Simulation summary

compound & space group & theory & result \\
\hline
Sr3Cu3Zn8 & Immm, no. 71 & DFT (r2SCAN) & DOS(EF) 0.41 per eV per atom \\
FeRh3 & I4/mmm, no. 139 & DFT (r2SCAN) & bulk elastic modulus 242 GPa \\
BaTh(PO4)2 & C2, no. 5 & DFT (r2SCAN) & hull distance 23 meV per atom; E_coh 6.32 eV/atom; volumetric mass density 5.30 g/cm^3; formation energy E_f calculated with spin–orbit coupling (SOC) -3.197 eV/atom \\
ZrMn2Ga5 & I4/mmm & DFT (r2SCAN) & real dielectric function ε1(633 nm) 4.9; absorptive part ε2 of the complex permittivity for 633 nm light 29 \\